Computed values

cubic Sr2CdSeO6 [Fm-3m, No. 225] by DFT-HSE06 → cell volume 510.5 Å³, number of atoms in the cell 40
rhombohedral Ga4AlSbAs4 [R3m, No. 160] by DFT-r2SCAN → unit cell volume (hexagonal axes) 719.3 Å³, number of formula units Z 3
Rh3ZnGa2 [P4/mmm] by r2SCAN+SOC → volume of the unit cell 80.46 Å³, number of formula units Z 1
CaHfO3 [C2/m] by SevenNet-0+D3(BJ) (machine-learned potential) → unit cell volume 280.6 Å³, number of formula units Z 4
cubic CdSn [Pm-3m, No. 221] by vdW-DF3-opt2 → cell volume V 50.03 Å³, number of formula units Z 1
tetragonal Au5Ge3F [P4/nmm, No. 129] by DFT-r2SCAN → conventional cell volume (18 atoms) 349.7 Å³
trigonal Sc3InO6 [P-3m1, No. 164] by DFT-PBEsol → unit cell volume 123.9 Å³, number of formula units Z 1
tetragonal Mg2RhAu4 [I4/mmm, No. 139] by PET-OMat-S (machine-learned potential) → unit cell volume (Z = 2) 259.1 Å³
tetragonal KScHf2O6 [P4/mmm, No. 123] by PBE+rVV10L → conventional cell volume (Z = 1) 133.4 Å³
tetragonal SrLaSi4 [I-4m2, No. 119] by DFT-PBEsol → unit cell volume 259.1 Å³, number of atoms in the cell 12
Si [Pm-3m] by WC → unit cell volume (1 atom) 16.02 Å³
hexagonal Cu2SeTe [P-6m2, No. 187] by DFT-PBE → unit-cell volume 76.34 Å³, number of formula units Z 1